{"compound": "Mg2ScSbO6", "space_group": "R3", "system": "n-type carriers", "method": "r²SCAN with spin–orbit coupling", "absolute Seebeck coefficient S(T = 900 K) at doping level N = 1e+18 cm⁻³ [uV/K]": -645, "absolute Seebeck coefficient S(T = 900 K) at doping level N = 1e+19 cm⁻³ [uV/K]": -449, "absolute Seebeck coefficient S(T = 900 K) at doping level N = 1e+20 cm⁻³ [uV/K]": -270, "absolute Seebeck coefficient S(T = 900 K) at doping level N = 1e+21 cm⁻³ [uV/K]": -146}
{"compound": "CaMg2Zn2Ga2", "space_group": "R-3m", "method": "r²SCAN", "nearest-neighbour Zn–Ga distance [angstrom]": 2.51, "nearest-neighbour Mg–Ga distance [angstrom]": 2.85, "nearest-neighbour Ca–Zn distance [angstrom]": 3.27}
{"compound": "Pd3Au", "space_group": "I4/mmm", "method": "r²SCAN with spin–orbit coupling", "orbital magnetic moment of gold with spins along c [μ_B]": 0.018, "local orbital moment on Au for spin quantisation along the a axis [μ_B]": 0.021}
{"compound": "La2RhAg2", "space_group": "C2/m", "method": "r²SCAN", "nearest-neighbour Rh–Ag distance [angstrom]": 2.82, "nearest-neighbour La–Rh distance [angstrom]": 2.86}
{"compound": "LaTa2O5N", "space_group": "Pc", "method": "r²SCAN", "binding energy per atom relative to free atoms (SOC included) [eV/atom]": 7.25}
{"compound": "LiTlCa2Cl6", "space_group": "R3", "method": "r²SCAN+rVV10", "nearest-neighbour Li–Cl distance [angstrom]": 2.64, "nearest-neighbour Ca–Cl distance [angstrom]": 2.69, "nearest-neighbour Tl–Cl distance [angstrom]": 3.03}
{"compound": "YB", "space_group": "R-3m", "method": "r²SCAN+rVV10", "stiffness coefficient c11 [GPa]": 204, "stiffness coefficient c12 [GPa]": 38.5, "stiffness coefficient c13 [GPa]": 35.5, "stiffness coefficient c33 [GPa]": 140, "stiffness coefficient c44 [GPa]": 6.9, "stiffness coefficient c14 [GPa]": -8.6}
{"compound": "V2FeCoIr2Al2", "space_group": "P-4m2", "method": "r²SCAN", "V-site μ_spin magnitude (incl. SOC) [μ_B]": 0.50, "Fe-site μ_spin magnitude (incl. SOC) [μ_B]": 2.33, "Co-site μ_spin magnitude (incl. SOC) [μ_B]": 1.62, "total m_s (with SOC) [μB per formula unit]": 0.34}
{"compound": "CaLa2IrO6", "space_group": "P2_1/c", "method": "r²SCAN", "computed bandgap energy [eV]": 0.3}
{"compound": "NiTi3S6", "space_group": "R-3", "system": "(10-10) surface, ending in NiTi3S6 over NiTi3S6", "method": "r²SCAN", "γ_surf [J m-2]": 0.8}
{"compound": "RbK7Ta8O24", "space_group": "Pm-3m", "method": "r²SCAN", "net magnetization [μB/atom]": 0.0}
{"compound": "Sr2NbO4", "space_group": "I4/mmm", "method": "PBEsol+DMFT", "maximum long-time d-shell magnetic moment in the paramagnetic phase [μ_B]": 0.371, "instantaneous d-shell moment (maximum over sites) [μ_B]": 1.493, "QP mass enhancement": 1.422}